First-principles data

crystal & symmetry & system & method & result \\
\hline
Sn5BiSb4 & I4/mmm, No. 139 & - & r2SCAN+rVV10 & energy above hull 23 meV/atom; cohesive energy 3.09 eV/atom; states at Fermi level 0.38 per eV per atom; unenhanced Sommerfeld coefficient 9.0 mJ/(mol K²); density 7.40 g/cm³; formation energy with spin-orbit coupling 0.013 eV/atom \\
(1 0 0)-oriented Ni6SiS2 surface & I4mm, No. 107 & slab thickness = 3.5 Å & PBEsol+DMFT & electronic heat capacity coefficient γ 42.318 mJ/(mol K²) \\